Simulation summary

cubic HfZr3O [Pm-3m] by DFT-r2SCAN -> CIELAB lightness L* 83, redness (a*) -3, colour coordinate b* 1, C* value in CIELAB color space 3
monoclinic Rb2Ag2ThO4 [C2/m] by r2SCAN+D3(BJ) -> static relative permittivity 9.9
Ni2Ge on a Ge(001) substrate by r2SCAN with HSE06 band edges -> φBn 0.67 eV, φBp -0.01 eV
tetragonal Ba2La4Sb3N2 [I4/mmm] by r2SCAN+rVV10 -> electric field gradient Vzz at Ba -8.24 ×10²¹ V/m², EFG asymmetry parameter η at the Ba site 0.00, unsigned quadrupole coupling constant (QCC) of Ba 47.0 MHz, highest-frequency Ba NQR line 23.5 MHz, electric field gradient Vzz at La -25.5 ×10²¹ V/m², EFG asymmetry parameter η at the La site 0.33
monoclinic SrFeF5 [P21/c] by DFT-HSE06 -> calculated bandgap 5.10 eV
Ni4CuAl2 [P21/m] by DFT-r2SCAN -> mean Bader charge on nickel atoms -0.83 e, mean Bader charge on copper atoms -0.50 e, mean Bader charge on aluminum atoms 1.91 e
Pb2Nd2ZnW2O12 [R-3] by DFT-r2SCAN -> magnetic moment per atom 0.32 Bohr magnetons per atom
monoclinic WMo2STe3Se2 [Cm] by rev-vdW-DF2 (remark: doubtful) -> average electron effective mass 0.65 m0